Calculated properties

Ca4Ti3SnSi4O20 [P-1]; r²SCAN; elastic constant (C24) -36.1 GPa; elastic constant (C25) -4.5 GPa; elastic constant (C26) -22.2 GPa; elastic constant (C34) 13.5 GPa; elastic constant (C35) 7.2 GPa; elastic constant (C36) -10.3 GPa
Pd3AuAl2 [P21/m]; r²SCAN; elastic constant (C44) 67.5 GPa; elastic constant (C55) 47.0 GPa; elastic constant (C66) 76.7 GPa; elastic constant (C15) -1.2 GPa; elastic constant (C25) 4.0 GPa; elastic constant (C35) -2.2 GPa
CuCdAlTe3 [Cm]; r2SCAN+rVV10; elastic constant (C11) 89.6 GPa; elastic constant (C12) 30.2 GPa; elastic constant (C13) 37.7 GPa; elastic constant (C22) 84.9 GPa; elastic constant (C23) 39.5 GPa; elastic constant (C33) 80.2 GPa
LaBO3 [P-1]; r²SCAN; elastic constant (C24) -18.3 GPa; elastic constant (C25) 4.4 GPa; elastic constant (C26) -35.4 GPa; elastic constant (C34) -30.2 GPa; elastic constant (C35) -25.6 GPa; elastic constant (C36) -6.7 GPa
TlZnAsO4 [P21]; r²SCAN; elastic constant (C44) 20.7 GPa; elastic constant (C55) 18.4 GPa; elastic constant (C66) 14.3 GPa; elastic constant (C15) -3.1 GPa; elastic constant (C25) 2.6 GPa; elastic constant (C35) -2.0 GPa
Ta3W2Pd [P4/mmm]; r²SCAN; elastic constant (C11) 359 GPa; elastic constant (C12) 206 GPa; elastic constant (C13) 169 GPa; elastic constant (C33) 341 GPa; elastic constant (C44) 50.2 GPa; elastic constant (C66) 53.5 GPa
BiCuO3 [P21/c]; r²SCAN; elastic constant (C11) 77.7 GPa; elastic constant (C12) 27.2 GPa; elastic constant (C13) 33.0 GPa; elastic constant (C22) 105 GPa; elastic constant (C23) 22.3 GPa; elastic constant (C33) 88.4 GPa
ZrWAl [Imma]; r²SCAN; elastic constant (C11) 315 GPa; elastic constant (C12) 93.2 GPa; elastic constant (C13) 115 GPa; elastic constant (C22) 266 GPa; elastic constant (C23) 125 GPa; elastic constant (C33) 257 GPa
Cu3(P2O7)2 [P-1]; r²SCAN; elastic constant (C45) 5.2 GPa; elastic constant (C46) -20.7 GPa; elastic constant (C56) 5.1 GPa
Ba8NiAgAu2 [P2/m]; r²SCAN; elastic constant (C44) 8.5 GPa; elastic constant (C55) 8.1 GPa; elastic constant (C66) 7.2 GPa; elastic constant (C15) 0.7 GPa; elastic constant (C25) -0.2 GPa; elastic constant (C35) 0.5 GPa
SrZnOS [Cmc21]; r²SCAN; elastic constant (C11) 122 GPa; elastic constant (C12) 53.2 GPa; elastic constant (C13) 25.5 GPa; elastic constant (C22) 94.5 GPa; elastic constant (C23) 37.2 GPa; elastic constant (C33) 148 GPa
Ta2NbAlB8 [P6/mmm]; r²SCAN; elastic constant (C11) 595 GPa; elastic constant (C12) 59.1 GPa; elastic constant (C13) 169 GPa; elastic constant (C33) 382 GPa; elastic constant (C44) 118 GPa